Computed values

formula, symmetry, functional, remark, result
ZnCdPt₂, #139, r²SCAN, -, volume of the conventional unit cell 125.3 Å³; number of formula units Z 2; volume per atom 15.66 Å³
Ni₂YGeAs, #42, PET-OMat-S (machine-learned potential), -, unit cell volume (Z = 4) 322.2 Å³; volume per atom 16.11 Å³
Pr2O3, Ia-3, r²SCAN, -, unit-cell volume 1423 Å³; number of formula units Z 16
LuO, P63/mmc, r²SCAN, -, conventional cell volume 51.97 Å³; number of atoms in the cell 4
AuPd₅C₂, #5, r²SCAN, -, cell volume 216.7 Å³; number of formula units Z 2; volume per atom 13.54 Å³
Al₂CuAgS₄, #121, LDA, -, unit cell volume (Z = 2) 300.9 Å³
C15 HfV2, Fd-3m, PBEsol, -, volume of the conventional unit cell (Z = 8) 375.6 Å³
Fe₂H₃P₃O₉, #176, PBE, not the ground state, volume of the conventional unit cell 443.5 Å³; number of atoms in the cell 34
Pb2AlTaO6, Fm-3m, SCAN+rVV10, -, cell volume V 477.9 Å³; number of atoms in the cell 40
MnFeGe, #194, PBEsol, -, cell volume (6 atoms) 72.97 Å³
Re₃B, #63, WC, -, conventional cell volume (Z = 4) 197.3 Å³
MnZn12, Im-3, PBEsol, -, unit cell volume (26 atoms) 372.0 Å³